At the r2SCAN+rVV10 shifted to the HSE06 gap level, PdRbHBr<sub>6</sub> (space group P-1, no. 2) shows a n (λ = 589 nm, E at 35° to c) of 2.56, a n (λ = 589 nm, E at 55° to c) of 3.39 and a n (λ = 589 nm, E at 23° to a) of 3.86.
At the r2SCAN shifted to the HSE06 gap level, barium ytterbium niobate (space group Fm-3m, no. 225) shows a refractive index extrapolated to infinite wavelength of 1.93, an optical permittivity ε<sub>opt</sub> of 3.73, a refractive index at 589 nm of 1.96, a ν<sub>d</sub> of 53, an absorption threshold for vertical transitions at α = 1 μm⁻¹ of 4.52 eV and a theoretical optical absorption onset relative to E<sub>g</sub> of 0.00 eV.
At the DFT (r2SCAN) level, IrBaP (space group P2<sub>1</sub>3, no. 198) shows a C11 of 138 GPa, a C12 of 82.9 GPa and a C44 of 43.4 GPa.
According to r2SCAN+U+rVV10, Ce2NiF10·8H2O (space group P21/c) has an effective hole mass for density of states calculations of 8.3 mₑ, a N<sub>v</sub> at 300 K of 6e+20 per cm³, an E(VB) − E(VB−1) in the spin channel of the valence-band maximum of 0.00 eV and an energy offset to the valence-band maximum of the other spin channel of 0.06 eV.
At the r2SCAN+rVV10 with HSE06 band edges level, monolayer α-In2Se3 (octahedral In down) on TaSe2 (remark: this method failed a lab check: a barrier's change between two contacts, against spectra) shows a barrier height Φ<sub>Bn</sub> of 0.245 eV and a barrier height Φ<sub>Bp</sub> of 1.29 eV.
At the HSE06+SOC level, strontium niobium oxynitride (space group Ima2, no. 46) shows a 900 K conductivity-to-relaxation-time ratio (undoped) of 0.0031 ×10¹⁸ per Ω m s.
At the DFT (r2SCAN) level, Au<sub>3</sub>MgBa<sub>2</sub> (space group Pmmn, no. 59) shows a volumetric mass density of 8.49 g/cm^3, an energy relative to the most stable decomposition products of 10 meV atom⁻¹, a cohesive energy (E<sub>coh</sub>) of 3.41 eV atom⁻¹ and a DOS at the Fermi level of 0.60 per eV per atom.
According to DFT (r2SCAN), a (3-2-12)-oriented surface of RuMg<sub>3</sub>O<sub>6</sub> (space group R-3, no. 148) has an electron work function of 6.0 eV.
According to r2SCAN+rVV10, barium hexafluoroarsenate (space group P-1, no. 2) has a C45 of 3.9 GPa, a C46 of -2.0 GPa and a C56 of -1.7 GPa.
According to r2SCANh, PbTeO3 (space group P41) has a theoretical minimum direct band gap of 4.18 eV, a theoretical band gap with SOC of 3.68 eV, a volumetric mass density of 7.39 g/cm^3 and an energy relative to the most stable decomposition products of -11 meV atom⁻¹. In the lab, PbTeO3 (plumbotellurite) shows a density of 7.16 g/cm³ (X-ray).
According to r2SCAN with HSE06 band edges, a Sc-on-Ca antisite in ScCa<sub>2</sub>SbO<sub>6</sub> (space group P2<sub>1</sub>/c, no. 14) (optimal growth conditions for forming the defect) (remark: further charges may be stable) has a defect formation energy ΔH<sub>D</sub>,q (q = +1, E<sub>F</sub> = E<sub>V</sub>) of -2.46 eV and a defect formation energy ΔH<sub>D</sub>,q (q = -1, E<sub>F</sub> = E<sub>V</sub>) of 7.05 eV.
At the hybrid DFT (HSE06) level, AgK<sub>2</sub>P (space group Cmcm, no. 63) shows a theoretical minimum direct band gap of 1.95 eV.
At the r2SCAN+rVV10 level, HgSb2Se2Cl2 (space group C2/m) shows a m<sub>e</sub>* of 0.19 mₑ.
According to r2SCAN+rVV10, AlInCu<sub>2</sub>Te<sub>4</sub> (space group I-42m, no. 121) (300 K) has a cubic anharmonic force as a percentage of the harmonic force at classical thermal displacements of 21, a four-phonon percentage of the total scattering rate of heat-carrying phonons of 17 and a percent of lattice heat conduction due to interband phonon tunneling of 1.
According to MACE-MPA-0 (machine-learned potential), Pd2Cu2InSn (space group I4mm) (remark: without LO-TO splitting) has a highest optical phonon frequency at Γ of 185 1/cm.
At the hybrid DFT (HSE06) level, VBi<sub>2</sub>SbO<sub>8</sub> (space group I-4, no. 82) (remark: doubtful: the cell and its end members may not have kept one structure) shows a formation energy referenced to the I41/a phases of BiVO<sub>4</sub> and BiSbO<sub>4</sub> of 12.2 meV atom⁻¹.
At the r2SCAN+SOC level, titanium disilicide (space group Cmcm, no. 63) (fixed ZrSi<sub>2</sub> cell) shows a mean density of states in a window of roughly ±0.2 eV centred on E<sub>F</sub> of 0.317 states/eV per atom.
According to DFT (r2SCAN), Ir<sub>2</sub>Y<sub>2</sub>Si (space group C2/c, no. 15) has a mean imaginary part of the interband dielectric function from 800 to 2500 nm of 34.
According to DFT (r2SCAN), Au<sub>8</sub>Pd<sub>2</sub>Y (space group C2/m, no. 12) has an Im ε<sub>inter</sub> at ħω = 0.5 eV of 91, an Im ε<sub>inter</sub> at ħω = 0.75 eV of 52, an Im ε<sub>inter</sub> at ħω = 1 eV of 32, an Im ε<sub>inter</sub> at ħω = 1.25 eV of 27, an Im ε<sub>inter</sub> at ħω = 1.5 eV of 23 and an Im ε<sub>inter</sub> at ħω = 2 eV of 17.
According to DFT (r2SCAN), HfIn<sub>2</sub>F<sub>6</sub> (space group P-3m1, no. 164) has an average net Bader charge per In atom of 0.87 e, an average net Bader charge per Hf atom of 2.93 e and an average net Bader charge per F atom of -0.78 e.
According to r2SCAN+rVV10 shifted to the HSE06 gap, BP<sub>2</sub>H<sub>5</sub> (space group P1, no. 1) has an absorption threshold for vertical transitions at α = 1 μm⁻¹ of 4.24 eV, a theoretical optical absorption onset relative to E<sub>g</sub> of 0.19 eV, an absorption threshold for vertical transitions at α = 10 μm⁻¹ of 4.43 eV, an α<sub>direct</sub> at λ = 589 nm of 0.00 per μm and an ideal PCE at 0.5 μm absorber thickness (direct transitions only) of 0.0 %.
According to r2SCAN+rVV10, ErO₂H₂Cl (space group P2₁/m, no. 11) (at 300 K) has a cubic anharmonic force as a percentage of the harmonic force at classical thermal displacements of 17.
At the DFT (r2SCAN) level, Mg<sub>2</sub>CuSe<sub>3</sub> (space group P6<sub>3</sub>/mcm, no. 193) (remark: metallic, and in good metals electrons carry most of the heat) shows a B/G ratio of 2.86, a longitudinal sound velocity v<sub>L</sub> of 4.48 km s⁻¹, a speed of sound (transverse waves) of 2.19 km s⁻¹, a mean acoustic wave velocity of 2.46 km s⁻¹, a Debye temperature T<sub>D</sub> of 264 K and a minimum phonon thermal conductivity of 0.64 W/m·K.
At the DFT (r2SCAN) level, MnCaSrS<sub>3</sub> (space group Cmcm, no. 63) shows a total magnetic moment per atom of 0.0 μB per atom.
According to r2SCAN+rVV10, lithium tetrachlorogallate (space group I-4, no. 82) has a V<sub>zz</sub>(Li) of -0.014 ×10²¹ V/m², a (V<sub>xx</sub> − V<sub>yy</sub>)/V<sub>zz</sub> at the Li site of 0.00, a Li NQCC (absolute value) of 0.014 MHz, a highest ν<sub>NQR</sub>(Li) of 0.007 MHz, a V<sub>zz</sub>(Ga) of -0.113 ×10²¹ V/m² and a (V<sub>xx</sub> − V<sub>yy</sub>)/V<sub>zz</sub> at the Ga site of 0.00.
According to DFT (r2SCAN), Be<sub>2</sub>MgCaH<sub>8</sub> (space group P-3, no. 147) has a mean atoms-in-molecules (AIM) basin volume for Ca of 13.3 Å3, a mean atoms-in-molecules (AIM) basin volume for Mg of 5.7 Å3, a mean atoms-in-molecules (AIM) basin volume for Be of 2.1 Å3 and a mean atoms-in-molecules (AIM) basin volume for H of 11.0 Å3.
At the r2SCAN with HSE06 band edges level, Tm at the Sr position in Hf<sub>3</sub>Sr<sub>2</sub>O<sub>8</sub> (space group C2/m, no. 12) (remark: further charges may be stable) shows a non-4f unpaired-electron count for net charge +1 of 0.00 and a non-4f unpaired-electron count for net charge 0 of 1.
At the DFT (r2SCAN) level, Mg3MoO6 (space group R-3) (at 300 K) shows a cutoff frequency for 50% of the phonon heat transport of 69 1/cm and a cutoff frequency for 90% of the phonon heat transport of 259 1/cm.
At the r2SCAN+rVV10 level, C<sub>6</sub>H<sub>10</sub>O<sub>5</sub> (space group C2, no. 5) shows a C11 of 45.2 GPa, a C12 of 9.2 GPa, a C13 of 2.1 GPa, a C22 of 40.2 GPa, a C23 of 5.3 GPa and a C33 of 36.3 GPa.
At the DFT (r2SCAN) level, ScMgSi (space group I4/mmm) shows a reflectance at 450 nm of 46 %, a reflectance at 550 nm of 51 %, a reflectance at 633 nm of 49 % and a reflectance at 650 nm of 48 %.
According to hybrid DFT (HSE06), ZrO2 (space group P42/nmc) (+3% shear strain between [100] and [001]) has a theoretical smallest valence-to-conduction band gap at the same k-point of 5.814 eV. Experimentally, ZrO2 (tetragonal, P42/nmc) has a smallest direct gap of 5.87 eV (film, nanostructure, 5 nm layers in Al2O3 nanolaminate, Al2O3 absorption subtracted, optical transmission and reflection).
At the DFT (r2SCAN) level, La<sub>4</sub>Ba (space group I4/mmm, no. 139) shows a Ba 5p PDOS per atom integrated over occupied states of 6.0, a centroid of the occupied Ba 5p PDOS (E<sub>F</sub> = 0) of -14.47 eV, a La 5d PDOS per atom integrated over occupied states of 2.3, a centroid of the occupied La 5d PDOS (E<sub>F</sub> = 0) of -0.96 eV, a La 4f PDOS per atom integrated over occupied states of 0.1 and a centroid of the occupied La 4f PDOS (E<sub>F</sub> = 0) of -0.72 eV.